Computed values

At the r2SCAN+rVV10 level, Li3CmI6 (C2) shows an energy above hull of 7 meV/atom, a cohesive energy of 3.20 eV/atom, a density of 5.12 g/cm³, a net moment of 7 μB per formula unit and a formation energy with spin-orbit coupling of -1.404 eV/atom.
At the r2SCAN+rVV10 level, CaSnS2 (P21/m) shows an energy above hull of 51 meV/atom, a cohesive energy of 4.41 eV/atom, a density of 3.91 g/cm³ and a formation energy with spin-orbit coupling of -1.447 eV/atom.
According to r2SCAN+U, Mn2FeNbO6 (R3) has an energy above hull of 36 meV/atom and a density of 5.27 g/cm³.
At the r2SCAN+rVV10 level, RbAuPaSe3 (Cmcm) shows an energy above hull of 48 meV/atom, a cohesive energy of 4.55 eV/atom, a density of 7.31 g/cm³ and a formation energy with spin-orbit coupling of -1.276 eV/atom.
At the r2SCAN meta-GGA level, Rb2SbClF6 (C2/m) shows an energy above hull of 52 meV/atom, a cohesive energy of 3.69 eV/atom, a density of 3.22 g/cm³ and a formation energy with spin-orbit coupling of -2.620 eV/atom.
At the r2SCAN+U+rVV10 level, Tl2CrUCl8 (P-1) shows an energy above hull of 58 meV/atom, a density of 4.68 g/cm³ and a formation energy with spin-orbit coupling of -1.557 eV/atom.
According to r2SCAN meta-GGA, SnGe4O9 (C2) has an energy above hull of 73 meV/atom, a cohesive energy of 4.86 eV/atom, a density of 5.13 g/cm³ and a formation energy with spin-orbit coupling of -1.688 eV/atom.
At the r2SCAN+rVV10 level, Rb3Pm2SmS6 (C2/m) (remark: 4f levels left out) shows an energy above hull of 0.0 meV/atom and a density of 4.32 g/cm³.
At the r2SCAN+U+rVV10 level, MgVBr4 (P2/m) shows an energy above hull of 0.0 meV/atom and a density of 4.20 g/cm³.
According to r2SCAN meta-GGA, Ca2MgPN (P4/mmm) has an energy above hull of 62 meV/atom, a cohesive energy of 3.92 eV/atom and a density of 2.67 g/cm³.
At the r2SCAN+U+rVV10 level, RbTlCoBr4 (P2_1/m) shows an energy above hull of 8 meV/atom, a density of 4.82 g/cm³ and a formation energy with spin-orbit coupling of -1.112 eV/atom.
At the r2SCAN+U level, Co2(SO4)3 (P-1) shows an energy above hull of 29 meV/atom and a density of 3.16 g/cm³.
At the r2SCAN+U level, Ca2BiMnO6 (Cmc2_1) shows an energy above hull of 44 meV/atom, a density of 5.04 g/cm³ and a formation energy with spin-orbit coupling of -2.246 eV/atom.
At the r2SCAN+rVV10 level, CsNdCdTe3 (Cmcm) (remark: 4f levels left out) shows an energy above hull of 0.0 meV/atom, a density of 5.58 g/cm³ and a formation energy with spin-orbit coupling of -1.307 eV/atom. Experiment gives it a density of 5.596 g/cm³ (orthorhombic, calculated from X-ray cell).
According to r2SCAN+rVV10, USe2Cl2 (C2/m) has an energy above hull of 0.0 meV/atom, a cohesive energy of 4.41 eV/atom, a density of 5.54 g/cm³ and a formation energy with spin-orbit coupling of -1.598 eV/atom.
According to r2SCAN+rVV10, Mg3Hg2Se5 (I-4m2) has an energy above hull of 32 meV/atom, a cohesive energy of 3.00 eV/atom, a density of 5.31 g/cm³ and a formation energy with spin-orbit coupling of -0.958 eV/atom.
At the r2SCAN+rVV10 level, C24H28B2N4Ni (P-1) shows an energy above hull of 212 meV/atom, a cohesive energy of 4.92 eV/atom and a density of 1.42 g/cm³.
At the r2SCAN meta-GGA level, BaSrNF (R3m) shows an energy above hull of 16 meV/atom, a cohesive energy of 4.38 eV/atom and a density of 5.18 g/cm³.
According to r2SCAN+rVV10, CuCdCl4·4H2O (P-1) has an energy above hull of 0.0 meV/atom, a cohesive energy of 3.36 eV/atom and a density of 2.93 g/cm³.
At the r2SCAN+U level, CuCr2PaO8 (I-4m2) shows an energy above hull of 155 meV/atom, a density of 5.72 g/cm³ and a formation energy with spin-orbit coupling of -2.194 eV/atom.
According to r2SCAN meta-GGA, LaY(AsO4)2 (I-4) has an energy above hull of 24 meV/atom, a cohesive energy of 5.63 eV/atom and a density of 5.60 g/cm³.
At the r2SCAN meta-GGA level, Cu2ZrTeS2 (C2/m) shows an energy above hull of 52 meV/atom, a cohesive energy of 4.50 eV/atom, a density of 5.00 g/cm³ and a formation energy with spin-orbit coupling of -0.883 eV/atom.
At the r2SCAN+rVV10 level, Rb3CeSm3S8 (R-3m) (remark: 4f levels left out) shows an energy above hull of 27 meV/atom and a density of 4.08 g/cm³.
At the r2SCAN+rVV10 level, Ag2CdSnS4 (Pmn21) shows an energy above hull of 8 meV/atom, a cohesive energy of 3.37 eV/atom, a density of 4.94 g/cm³ and a formation energy with spin-orbit coupling of -0.435 eV/atom. As measured, Ag2CdSnS4 (orthorhombic) has a density of 4.9521 g/cm³ (X-ray density). As measured, Ag2CdSnS4 (phase not stated) has a formation enthalpy of -383.3 kJ/mol, or -0.4966 eV/atom (298 K).
According to r2SCAN+U+rVV10, TlMnCl4 (Cccm) has an energy above hull of 156 meV/atom, a density of 3.06 g/cm³ and a formation energy with spin-orbit coupling of -1.123 eV/atom.
At the r2SCAN meta-GGA level, CsSbO2 (C2/c) shows an energy above hull of 0.0 meV/atom, a cohesive energy of 3.86 eV/atom, a density of 4.94 g/cm³ and a formation energy with spin-orbit coupling of -1.627 eV/atom.
According to r2SCAN+rVV10, C16H21N3 (Cc) has an energy above hull of 152 meV/atom, a cohesive energy of 4.72 eV/atom and a density of 1.23 g/cm³.
According to r2SCAN meta-GGA, Na2LiVO4 (Pmn2_1) has an energy above hull of 21 meV/atom, a cohesive energy of 4.86 eV/atom and a density of 2.65 g/cm³.
At the r2SCAN+rVV10 level, ordered K0.5Na0.5Br (R-3m) shows an energy above hull of 13 meV/atom, a cohesive energy of 3.13 eV/atom and a density of 3.06 g/cm³.
According to r2SCAN+rVV10, Rb3KAg2Sb2 (Pm) has an energy above hull of 3 meV/atom, a cohesive energy of 2.39 eV/atom, a density of 4.35 g/cm³ and a formation energy with spin-orbit coupling of -0.467 eV/atom.
At the r2SCAN meta-GGA level, Ag2Cr2TiS6 (P-31m) shows an energy above hull of 24 meV/atom, a cohesive energy of 4.12 eV/atom and a density of 4.59 g/cm³.
At the r2SCAN+rVV10 level, RbIrH2Cl8 (P-1) shows an energy above hull of 19 meV/atom, a cohesive energy of 2.88 eV/atom, a density of 3.44 g/cm³ and a formation energy with spin-orbit coupling of -0.929 eV/atom.